r2SCAN+rVV10 predicts that BaCa<sub>3</sub>Se<sub>4</sub> [P4/mmm] (at 300 kelvin) has a size of cubic forces relative to harmonic forces in per cent for classical thermal motion of 18, a percentage contribution of four-phonon processes to the scattering of heat-carrying phonons of 14 and a tunnelling contribution as a percentage of thermal conductivity of 4.
PBEsol+DMFT gives Cr4CoNiB4 [Pmmm] (-1% biaxial strain in the (100) plane) a maximum long-time d-shell magnetic moment in the paramagnetic phase of 0.225 Bohr magnetons, a maximum instantaneous local moment of a d shell of 1.929 Bohr magnetons and a quasiparticle mass enhancement 1/Z of 1.297.
an estimate of the branch point (r2SCAN) gives S<sub>3</sub>Sr [Aea2] a branch-point energy E<sub>BP</sub> above the valence-band edge of -0.05 eV.
r2SCAN+U predicts that Mn<sub>2</sub>O<sub>7</sub>Si<sub>2</sub> [Cmcm] has a bulk modulus of 97 GPa.
SevenNet-l3i5 (machine-learned potential) predicts that BaPd<sub>2</sub>Zn [R-3m] has a second-order elastic constant C<sub>44</sub> of 9.57 GPa, an isotropic Poisson ratio (VRH) of 0.331, a polycrystalline longitudinal elastic wave velocity v<sub>l</sub> of 3.143 km s⁻¹, a transverse sound velocity v<sub>t</sub> of the polycrystalline aggregate of 1.581 km s⁻¹ and a Debye temperature derived from elastic moduli of 181.9 K.
DFT (PBEsol) predicts that PTa [I4<sub>1</sub>md] (+3% (100) biaxial strain, out-of-plane dimension fixed) has a strain energy E<sub>s</sub> of 38.52 meV/atom and a mean biaxial stress (tension positive) of 12.65 GPa.
r2SCAN+rVV10 gives Ba<sub>3</sub>OZn [Pm-3m] a single-crystal elastic constant C11 of 55.7 GPa, a single-crystal elastic constant C12 of 22.7 GPa and a single-crystal elastic constant C44 of 14.2 GPa.
r2SCAN meta-GGA predicts that CoZn<sub>4</sub> [I4/m] has a largest atom-resolved magnetic moment of 1.27 Bohr magnetons, a magnetisation μ<sub>0M</sub> of 0.18 T, a spin polarization ratio at the Fermi energy (absolute value) of 63 % and a FM stabilisation energy against the most favourable competing order of 56 meV per magnetic atom.
HSE06 hybrid DFT predicts that Ag on In's site in chalcopyrite AgInS2 [I-42d] has a ZPL position for hole capture by a center of charge -2 of 0.98 eV, a d<sub>FC</sub> (hole capture, initial charge state -2) of 0.15 eV, an E<sub>em</sub> (radiative h⁺ capture, initial charge -2) of 0.83 eV and an emission FWHM at 300 K for hole capture in charge state -2 of 0.21 eV.
r2SCAN+U gives O<sub>6</sub>Sr<sub>2</sub>TaV [P2<sub>1</sub>/c] a formation energy relative to the convex hull of 0.0 meV/atom, a mass density of 6.70 g/cm3 and a SOC-corrected formation energy of -3.247 eV per atom.
r2SCAN meta-GGA predicts that Mg2MoGa3 [Cmcm] has an optical absorption per unit volume of a small spherical particle in water between 400 and 700 nm of 10 μm²/μm³ and an optical absorption per unit volume of a small spherical particle in water between 700 and 1350 nm of 5.2 μm²/μm³.
r2SCAN meta-GGA predicts that Cl<sub>6</sub>FeMg [R-3] (FM ordering) has a DOS near E<sub>F</sub> (about ±0.4 eV) of 0.386 states/eV per atom, a spin polarisation in the vicinity of the Fermi level of 81.27 % and a highest spin moment of any atom of 3.378 Bohr magnetons.
HSE06 hybrid DFT gives Ba<sub>3</sub>CaLa<sub>2</sub>Te<sub>6</sub> [C2/m] a theoretical band gap including spin-orbit coupling of 0.00 eV.
DFT-LDA gives C<sub>2</sub>NTi<sub>3</sub>(010) surface [Immm] (film thickness 4.3 Å) a work function φ of 3.77 eV.
PET-MAD-S 1.6+D3(BJ) (machine-learned potential) gives Cu2In2S3Te [C2] (+2.4% shear strain between [100] and [010]) a wavenumber of the lowest-lying optical phonon at the Brillouin zone centre (negative if imaginary) of 58.97 1/cm.
vdW-DF3-opt1 predicts that BiIn<sub>2</sub>S<sub>2</sub>Sb [Cm] has a m<sub>e</sub>* of 0.12 m_0.
r2SCAN meta-GGA predicts that Ba<sub>3</sub>FNb<sub>4</sub>O<sub>14</sub>Ru [P4bm] has a mass density of 5.85 g/cm3, a formation energy with respect to competing phases of 68 meV/atom and a cohesive energy per atom of 6.34 eV per atom.
PET-MAD-S 1.6+D3(BJ) (machine-learned potential) predicts that FNS [P-42<sub>1</sub>c] (remark: without LO-TO splitting) has a top zone-centre optical mode of 1146 1/cm.
r2SCAN meta-GGA gives Ba2Pd3Ag [R-3m] a V<sub>zz</sub>(Ba) of 0.09 ×10²¹ V/m², an EFG asymmetry parameter η at the Ba site of 0.00, an unsigned quadrupole coupling constant (QCC) of Ba of 0.537 MHz, a highest-frequency Ba NQR line of 0.268 MHz, a V<sub>zz</sub>(Pd) of -12.2 ×10²¹ V/m² and an EFG asymmetry parameter η at the Pd site of 0.35.
r2SCAN meta-GGA gives Y3B [Cmcm] a volume per atom of 25.5 Å^3/atom.
r2SCAN meta-GGA gives BaSrMgTeO6 [F-43m] a NLO coefficient d<sub>powder</sub> of 0.34 pm/V, a maximum SHG coefficient d for parallel pump and harmonic polarizations of 0.46 pm/V, a refractive index of 1.898 and a Miller's delta of 0.019 pm/V.
r2SCAN+rVV10 shifted to the HSE06 gap gives InK<sub>3</sub>Sb<sub>2</sub> [Ibam] a n<sub>a</sub>(589 nm) of 3.10, a refractive index n along [010] at λ = 589 nm of 2.95 and a refractive index n<sub>c</sub> at 589 nm of 3.48.
r2SCAN meta-GGA gives Mg<sub>4</sub>SeTe<sub>3</sub> [R3m] (-2.4% equibiaxial strain in (0001)) a wavenumber of the lowest-lying optical phonon at the Brillouin zone centre (negative if imaginary) of 30.38 1/cm, a ⟨ε<sub>∞</sub>⟩ of 4.859, a mean long-wavelength refractive index of 2.204 and an optical anisotropy Δn (n<sub>e</sub> − n<sub>o</sub>) of 0.008.
r2SCAN meta-GGA gives LaC [C2/m] a lanthanum 5d occupation number per atom of 2.1, a La 5d-band center vs. E<sub>F</sub> (occupied states) of -2.20 eV, a lanthanum 4f occupation number per atom of 0.2, a La 4f-band center vs. E<sub>F</sub> (occupied states) of -1.83 eV, a carbon 2p occupation number per atom of 3.0 and a C 2p-band center vs. E<sub>F</sub> (occupied states) of -3.90 eV.